Mg2Pb in Fm-3m by r²SCAN+SOC -> unit cell volume (12 atoms) 316.5 Å³
orthorhombic Cs$_5$GeP$_3$ in Pnma by r²SCAN+rVV10 -> unit cell volume (36 atoms) 1308 Å³
monoclinic lithium yttrium bromide in C2 by r²SCAN+rVV10 -> cell volume V 512.0 Å³, number of formula units Z 2
cubic Cd$_4$TeSe$_3$ in P$\bar{4}$3m by PBE+D3(BJ) -> unit-cell volume 243.6 Å³, number of formula units Z 1
cubic palladium in Fm$\bar{3}$m by r2SCAN -> unit cell volume (4 atoms) 59.89 Å³
IrCr<sub>2</sub>SbO<sub>8</sub> in Cmmm by r2SCAN (remark: doubtful) -> volume of the unit cell (Z = 2) 252.3 Å³, volume per atom 10.51 Å³
hexagonal AlHf$_6$P$_2$ in P$\bar{6}$2m by r2SCAN -> unit cell volume 167.8 Å³, number of formula units Z 1
rhombohedral ScLiTe$_2$ in R$\bar{3}$m by PET-OMat-S (machine-learned potential) -> volume of the conventional unit cell (hexagonal axes, Z = 3) 314.1 Å³